Q: What does r2SCAN give for B2 ScCu (Pm-3m)?
A: The unit cell volume is 33.86 Å³, the number of formula units Z is 1 and the volume per atom is 16.93 Å³.

Task: estimate the rev-vdW-DF2 result for SbBP2 (P-3m1).
Answer: volume of the unit cell (8 atoms) 140.5 Å³

Q: What does MACE-MPA-0 (machine-learned potential) give for ZrMnCoSi (F-43m)?
A: The volume of the unit cell is 216.0 Å³ and the number of formula units Z is 4.

Q: What does r2SCAN give for Ba3YInSb4 (P-1)?
A: The cell volume V (18 atoms) is 695.2 Å³ and the volume per atom is 38.62 Å³.

Task: estimate the r2SCAN result for PbTiS3 (Pnma).
Answer: volume of the conventional unit cell (20 atoms) 442.0 Å³

Task: estimate the PBEsol result for S-MgCuAl2.
Answer: unit cell volume 259.1 Å³ and number of atoms in the cell 16

Task: estimate the r2SCAN result for NiBi6Br (Cm).
Answer: unit cell volume 1048 Å³, number of atoms in the cell 32 and volume per atom 32.74 Å³

Task: estimate the r2SCAN result for CsCl-type RhIn.
Answer: cell volume 32.89 Å³, number of formula units Z 1 and volume per atom 16.45 Å³

Q: What does PBEsol give for Hg3ZnSTe3 (R3m)?
A: The unit cell volume (hexagonal axes) is 726.0 Å³ and the number of atoms in the cell is 24.

Task: estimate the r2SCAN result for YNb2O5N (Pnma).
Answer: conventional cell volume (Z = 4) 439.9 Å³ and volume per atom 12.22 Å³

Q: What does r2SCAN give for wolframite InTaO4 (P2/c)?
A: The unit cell volume (12 atoms) is 145.1 Å³.

Task: estimate the r2SCAN result for Hg4SeS3 (P3121).
Answer: cell volume 625.9 Å³, number of formula units Z 3 and volume per atom 26.08 Å³

Q: What does PBEsol give for CsSnBrI2 perovskite (P4/mmm)?
A: The unit-cell volume (5 atoms) is 218.4 Å³ and the volume per atom is 43.68 Å³.

Task: estimate the rVV10 result for Br3F (Cmc21).
Answer: cell volume V 435.0 Å³ and number of atoms in the cell 16

Q: What does r2SCAN give for SiC7 (P-43m)?
A: The unit cell volume (Z = 1) is 54.80 Å³ and the volume per atom is 6.850 Å³.

Q: What does SevenNet-l3i5+D3(BJ) (machine-learned potential) give for BeZnIBr3 (P1)?
A: The cell volume (Z = 1) is 176.8 Å³ and the volume per atom is 29.46 Å³.